{"compound": "Mn2Cs5S6", "space_group": "C2/c, no. 15", "method": "r²SCAN+rVV10", "number of electrons in occupied 5p states per Cs atom": 6.0, "normalized first moment of the occupied Cs 5p projected density of states about EF [eV]": -8.79, "number of electrons in occupied 3d states per Mn atom": 5.4, "normalized first moment of the occupied Mn 3d projected density of states about EF [eV]": -2.97, "number of electrons in occupied 3p states per S atom": 5.0, "normalized first moment of the occupied S 3p projected density of states about EF [eV]": -2.37}
{"compound": "TcAuAl2", "space_group": "P4/mmm", "method": "r2SCAN", "number of electrons in occupied 4d states per Tc atom": 6.6, "normalized first moment of the occupied Tc 4d projected density of states about EF [eV]": -2.16, "number of electrons in occupied 5d states per Au atom": 9.5, "normalized first moment of the occupied Au 5d projected density of states about EF [eV]": -6.45, "number of electrons in occupied 3p states per Al atom": 2.2, "normalized first moment of the occupied Al 3p projected density of states about EF [eV]": -4.66}
{"compound": "Ga3Ir2Y2", "space_group": "C2/m, no. 12", "method": "r2SCAN", "number of electrons in occupied 4p states per Ga atom": 2.2, "normalized first moment of the occupied Ga 4p projected density of states about EF [eV]": -3.42}
{"compound": "AgLaCa2F8", "space_group": "I4/mmm, no. 139", "method": "r2SCAN", "number of electrons in occupied 2p states per F atom": 5.7, "mean energy of the filled fluorine 2p states measured from the valence band edge [eV]": -3.71}
{"compound": "CaSr2O3", "space_group": "P-3m1, no. 164", "method": "r2SCAN", "number of electrons in occupied 2p states per O atom": 5.4, "mean energy of the filled oxygen 2p states measured from the valence band edge [eV]": -0.86}
{"compound": "ReTmBa2O6", "space_group": "Fm-3m, no. 225", "method": "r2SCAN", "number of electrons in occupied 2p states per O atom": 5.0, "normalized first moment of the occupied O 2p projected density of states about EF [eV]": -4.40}
{"compound": "beta-Cd3TeO6", "method": "r2SCAN", "number of electrons in occupied 4d states per Cd atom": 9.9, "mean energy of the filled cadmium 4d states measured from the valence band edge [eV]": -6.29, "number of electrons in occupied 5s states per Te atom": 0.7, "mean energy of the filled tellurium 5s states measured from the valence band edge [eV]": -9.53, "number of electrons in occupied 5p states per Te atom": 1.2, "mean energy of the filled tellurium 5p states measured from the valence band edge [eV]": -5.17}
{"compound": "Ga3AgPd4Ba2", "space_group": "P-4m2, no. 115", "method": "r2SCAN", "number of electrons in occupied 4s states per Ga atom": 1.4, "normalized first moment of the occupied Ga 4s projected density of states about EF [eV]": -6.28, "number of electrons in occupied 4p states per Ga atom": 2.2, "normalized first moment of the occupied Ga 4p projected density of states about EF [eV]": -2.56}
{"compound": "LaSrGe2", "space_group": "Pmc21, no. 26", "method": "r2SCAN", "number of electrons in occupied 5d states per La atom": 2.3, "normalized first moment of the occupied La 5d projected density of states about EF [eV]": -1.93, "number of electrons in occupied 4f states per La atom": 0.1, "normalized first moment of the occupied La 4f projected density of states about EF [eV]": -1.55, "number of electrons in occupied 4s states per Ge atom": 1.5, "normalized first moment of the occupied Ge 4s projected density of states about EF [eV]": -8.44}
{"compound": "Sc3HfZr", "space_group": "C2/m", "method": "r2SCAN", "number of electrons in occupied 3d states per Sc atom": 1.8, "normalized first moment of the occupied Sc 3d projected density of states about EF [eV]": -0.94, "number of electrons in occupied 5d states per Hf atom": 3.2, "normalized first moment of the occupied Hf 5d projected density of states about EF [eV]": -1.13, "number of electrons in occupied 4d states per Zr atom": 3.3, "normalized first moment of the occupied Zr 4d projected density of states about EF [eV]": -1.21}
{"compound": "CaEuAu2In4", "space_group": "Amm2", "method": "r2SCAN", "number of electrons in occupied 5s states per In atom": 1.2, "normalized first moment of the occupied In 5s projected density of states about EF [eV]": -5.76, "number of electrons in occupied 5p states per In atom": 2.3, "normalized first moment of the occupied In 5p projected density of states about EF [eV]": -2.85}
{"compound": "Ru2B3", "space_group": "P63/mmc", "method": "r2SCAN", "number of electrons in occupied 4d states per Ru atom": 7.1, "normalized first moment of the occupied Ru 4d projected density of states about EF [eV]": -4.13, "number of electrons in occupied 2p states per B atom": 2.3, "normalized first moment of the occupied B 2p projected density of states about EF [eV]": -5.31}
{"compound": "Pt9Cr2Ge", "space_group": "P4/mmm, no. 123", "method": "r2SCAN", "number of electrons in occupied 3d states per Cr atom": 4.9, "normalized first moment of the occupied Cr 3d projected density of states about EF [eV]": -2.12, "number of electrons in occupied 5d states per Pt atom": 9.0, "normalized first moment of the occupied Pt 5d projected density of states about EF [eV]": -3.65, "number of electrons in occupied 4s states per Ge atom": 1.6, "normalized first moment of the occupied Ge 4s projected density of states about EF [eV]": -9.11}
{"compound": "ZnAgCa4", "space_group": "P4/mmm, no. 123", "method": "r2SCAN", "number of electrons in occupied 4d states per Ag atom": 9.9, "normalized first moment of the occupied Ag 4d projected density of states about EF [eV]": -4.99, "number of electrons in occupied 3d states per Zn atom": 10, "normalized first moment of the occupied Zn 3d projected density of states about EF [eV]": -7.13}
{"compound": "PuCu2Li2Se4", "space_group": "C2/m, no. 12", "method": "r2SCAN", "number of electrons in occupied 3d states per Cu atom": 9.7, "normalized first moment of the occupied Cu 3d projected density of states about EF [eV]": -2.30, "number of electrons in occupied 6d states per Pu atom": 2.5, "number of electrons in occupied 5f states per Pu atom": 5.2, "normalized first moment of the occupied Pu 5f projected density of states about EF [eV]": -1.63, "number of electrons in occupied 4p states per Se atom": 4.7}
{"compound": "Na2NiInO4", "space_group": "P2/m", "method": "r²SCAN+U", "number of electrons in occupied 3d states per Ni atom": 8.1, "normalized first moment of the occupied Ni 3d projected density of states about EF [eV]": -3.51, "number of electrons in occupied 5s states per In atom": 0.6, "normalized first moment of the occupied In 5s projected density of states about EF [eV]": -5.20, "number of electrons in occupied 5p states per In atom": 0.7, "normalized first moment of the occupied In 5p projected density of states about EF [eV]": -3.75}
{"compound": "Y2Nb2Ge2C", "space_group": "I4/mmm", "method": "r2SCAN", "number of electrons in occupied 4d states per Y atom": 2.0, "normalized first moment of the occupied Y 4d projected density of states about EF [eV]": -2.38, "number of electrons in occupied 4d states per Nb atom": 4.1, "normalized first moment of the occupied Nb 4d projected density of states about EF [eV]": -2.82, "number of electrons in occupied 4s states per Ge atom": 1.3, "normalized first moment of the occupied Ge 4s projected density of states about EF [eV]": -8.93}
{"compound": "Zn4Ni15Zr", "space_group": "P4/mmm, no. 123", "method": "r2SCAN", "number of electrons in occupied 4d states per Zr atom": 3.3, "normalized first moment of the occupied Zr 4d projected density of states about EF [eV]": -3.09, "number of electrons in occupied 3d states per Ni atom": 8.9, "normalized first moment of the occupied Ni 3d projected density of states about EF [eV]": -1.88, "number of electrons in occupied 3d states per Zn atom": 10, "normalized first moment of the occupied Zn 3d projected density of states about EF [eV]": -7.22}
{"compound": "TiYSbO6", "space_group": "P-31c, no. 163", "method": "r2SCAN", "number of electrons in occupied 4d states per Y atom": 1.0, "mean energy of the filled yttrium 4d states measured from the valence band edge [eV]": -2.50, "number of electrons in occupied 3d states per Ti atom": 1.9, "mean energy of the filled titanium 3d states measured from the valence band edge [eV]": -2.77, "number of electrons in occupied 5s states per Sb atom": 0.6, "mean energy of the filled antimony 5s states measured from the valence band edge [eV]": -7.24}
{"compound": "Ru2CoTa3", "space_group": "Cmmm, no. 65", "method": "r2SCAN", "number of electrons in occupied 5d states per Ta atom": 3.9, "normalized first moment of the occupied Ta 5d projected density of states about EF [eV]": -3.47, "number of electrons in occupied 3d states per Co atom": 7.7, "normalized first moment of the occupied Co 3d projected density of states about EF [eV]": -3.29, "number of electrons in occupied 4d states per Ru atom": 7.3, "normalized first moment of the occupied Ru 4d projected density of states about EF [eV]": -3.76}
{"compound": "Pd3Te2", "space_group": "Cmcm", "method": "r2SCAN", "number of electrons in occupied 4d states per Pd atom": 9.3, "normalized first moment of the occupied Pd 4d projected density of states about EF [eV]": -3.00, "number of electrons in occupied 5s states per Te atom": 1.8, "normalized first moment of the occupied Te 5s projected density of states about EF [eV]": -12.14, "number of electrons in occupied 5p states per Te atom": 4.1, "normalized first moment of the occupied Te 5p projected density of states about EF [eV]": -4.24}
{"compound": "Sn3IrLa", "space_group": "I4mm, no. 107", "method": "r2SCAN", "number of electrons in occupied 5d states per La atom": 2.1, "normalized first moment of the occupied La 5d projected density of states about EF [eV]": -2.66, "number of electrons in occupied 4f states per La atom": 0.2, "normalized first moment of the occupied La 4f projected density of states about EF [eV]": -1.41, "number of electrons in occupied 5d states per Ir atom": 8.2, "normalized first moment of the occupied Ir 5d projected density of states about EF [eV]": -3.04}
{"compound": "CrAg3O4Cl", "space_group": "P4/nmm, no. 129", "method": "r2SCAN", "number of electrons in occupied 4d states per Ag atom": 9.9, "mean energy of the filled silver 4d states measured from the valence band edge [eV]": -2.16, "number of electrons in occupied 3d states per Cr atom": 3.9, "mean energy of the filled chromium 3d states measured from the valence band edge [eV]": -4.81, "number of electrons in occupied 3p states per Cl atom": 5.5, "mean energy of the filled chlorine 3p states measured from the valence band edge [eV]": -3.98}
{"compound": "Ga2Cu4Y2La", "space_group": "C2/m, no. 12", "method": "r2SCAN", "number of electrons in occupied 5d states per La atom": 2.3, "normalized first moment of the occupied La 5d projected density of states about EF [eV]": -1.98, "number of electrons in occupied 4f states per La atom": 0.2, "normalized first moment of the occupied La 4f projected density of states about EF [eV]": -1.85, "number of electrons in occupied 4d states per Y atom": 2.0, "normalized first moment of the occupied Y 4d projected density of states about EF [eV]": -2.01}
{"compound": "Mo4Eu2O15", "space_group": "P-1, no. 2", "method": "r2SCAN", "number of electrons in occupied 2p states per O atom": 4.7, "mean energy of the filled oxygen 2p states measured from the valence band edge [eV]": -2.13}
{"compound": "YSnF7", "space_group": "P21/c", "method": "r2SCAN", "number of electrons in occupied 2p states per F atom": 5.6, "mean energy of the filled fluorine 2p states measured from the valence band edge [eV]": -1.51}
{"compound": "C15H13AgN8O3", "space_group": "P-1, no. 2", "method": "r²SCAN+rVV10", "number of electrons in occupied 2p states per N atom": 3.0, "mean energy of the filled nitrogen 2p states measured from the valence band edge [eV]": -5.29, "number of electrons in occupied 1s states per H atom": 0.7, "mean energy of the filled hydrogen 1s states measured from the valence band edge [eV]": -6.01}
{"compound": "InBa12Si5", "space_group": "Immm, no. 71", "method": "r2SCAN", "number of electrons in occupied 5p states per Ba atom": 6.0, "normalized first moment of the occupied Ba 5p projected density of states about EF [eV]": -14.22, "number of electrons in occupied 5s states per In atom": 1.7, "normalized first moment of the occupied In 5s projected density of states about EF [eV]": -4.63, "number of electrons in occupied 5p states per In atom": 3.4, "normalized first moment of the occupied In 5p projected density of states about EF [eV]": -0.51}
{"compound": "AuPd14Y", "space_group": "P4/mmm, no. 123", "method": "r2SCAN", "number of electrons in occupied 4d states per Y atom": 2.0, "normalized first moment of the occupied Y 4d projected density of states about EF [eV]": -3.04, "number of electrons in occupied 4d states per Pd atom": 9.3, "normalized first moment of the occupied Pd 4d projected density of states about EF [eV]": -2.39, "number of electrons in occupied 5d states per Au atom": 9.7, "normalized first moment of the occupied Au 5d projected density of states about EF [eV]": -4.07}
{"compound": "C7H3AsF8N4S3", "space_group": "P-1, no. 2", "method": "r²SCAN+rVV10", "number of electrons in occupied 2p states per F atom": 5.5, "mean energy of the filled fluorine 2p states measured from the valence band edge [eV]": -4.79}
{"compound": "Th3HgC", "space_group": "Pm-3m", "method": "r2SCAN", "number of electrons in occupied 6d states per Th atom": 2.8, "normalized first moment of the occupied Th 6d projected density of states about EF [eV]": -1.90, "number of electrons in occupied 5f states per Th atom": 0.5, "normalized first moment of the occupied Th 5f projected density of states about EF [eV]": -1.58, "number of electrons in occupied 5d states per Hg atom": 9.8, "normalized first moment of the occupied Hg 5d projected density of states about EF [eV]": -7.19}
{"compound": "Ca2Cu2SbP", "space_group": "P-6m2", "method": "r2SCAN", "number of electrons in occupied 3d states per Cu atom": 9.8, "normalized first moment of the occupied Cu 3d projected density of states about EF [eV]": -3.85, "number of electrons in occupied 5s states per Sb atom": 1.7, "normalized first moment of the occupied Sb 5s projected density of states about EF [eV]": -10.49, "number of electrons in occupied 5p states per Sb atom": 4.7, "normalized first moment of the occupied Sb 5p projected density of states about EF [eV]": -3.48}